Simulation summary

Q: What does DFT (r2SCAN) give for Hf2ZrAuN in P4/mmm?
A: The energy above hull is 103 meV/atom, the cohesive energy is 6.35 eV/atom, the states at Fermi level is 0.50 per eV per atom, the unenhanced Sommerfeld coefficient is 5.90 mJ/(mol K²), the density is 12.8 g/cm³ and the formation energy with spin-orbit coupling is -1.046 eV/atom.

Q: What does PBEsol+DMFT give for Pd5Al3 in Cmmm?
A: The electronic heat capacity coefficient γ is 6.512 mJ/(mol K²).

Task: estimate the r2SCAN+rVV10 result for 2H beta-gallium monoselenide (GaSe).
Answer: isochoric heat capacity (50 K) 15.8 J/(mol K), isochoric heat capacity (100 K) 31.8 J/(mol K), isochoric heat capacity (200 K) 43.6 J/(mol K), isochoric heat capacity (298 K) 46.8 J/(mol K), isochoric heat capacity (600 K) 49.2 J/(mol K) and isochoric heat capacity (1000 K) 49.6 J/(mol K)
Measurements on GaSe (P63/mmc) find a heat capacity of 48.5 J/(mol K) (298 K).

Q: What does PBEsol+DMFT give for Ti2MoNi in P4/mmm?
A: The electronic heat capacity coefficient γ is 10.332 mJ/(mol K²).

Task: estimate the DFT (r2SCAN) result for Cs3Pa2O5F2 in I4/mmm.
Answer: energy above hull 29 meV/atom, cohesive energy 5.82 eV/atom, states at Fermi level 0.90 per eV per atom, unenhanced Sommerfeld coefficient 25.3 mJ/(mol K²), density 6.73 g/cm³ and formation energy with spin-orbit coupling -3.268 eV/atom

Q: What does DFT (r2SCAN) give for Mg2Au3 in Fdd2?
A: The energy above hull is 30 meV/atom, the cohesive energy is 3.24 eV/atom, the states at Fermi level is 0.27 per eV per atom, the unenhanced Sommerfeld coefficient is 3.20 mJ/(mol K²), the density is 12.13 g/cm³ and the formation energy with spin-orbit coupling is -0.513 eV/atom.

Q: What does PBEsol+DMFT give for CaVNiAs2 in I-4m2?
A: The electronic heat capacity coefficient γ is 26.170 mJ/(mol K²).

Task: estimate the DFT (r2SCAN) result for ScRhSi in Pnma.
Answer: isochoric heat capacity (50 K) 11.7 J/(mol K), isochoric heat capacity (100 K) 36.0 J/(mol K), isochoric heat capacity (200 K) 59.4 J/(mol K), isochoric heat capacity (298 K) 66.9 J/(mol K), isochoric heat capacity (600 K) 72.6 J/(mol K) and isochoric heat capacity (1000 K) 74.1 J/(mol K)

Q: What does DFT (r2SCAN) give for Rh3Zn4 in R-3?
A: The energy above hull is 0.0 meV/atom, the cohesive energy is 3.62 eV/atom, the states at Fermi level is 0.37 per eV per atom, the unenhanced Sommerfeld coefficient is 6.09 mJ/(mol K²) and the density is 10.14 g/cm³.

Task: estimate the PBEsol+DMFT result for the (001) surface of V2Pt in I4/mmm (11.8 Å film).
Answer: electronic heat capacity coefficient γ 17.853 mJ/(mol K²)

Q: What does PBEsol+DMFT give for a (100) slab of CsCo2S2 in I4/mmm (7.4 Å film)?
A: The electronic heat capacity coefficient γ is 11.205 mJ/(mol K²).

Q: What does DFT (r2SCAN) give for Nb3CrB7 in Cmcm?
A: The energy above hull is 1 meV/atom, the cohesive energy is 6.71 eV/atom, the states at Fermi level is 0.27 per eV per atom, the unenhanced Sommerfeld coefficient is 7.0 mJ/(mol K²) and the density is 6.66 g/cm³.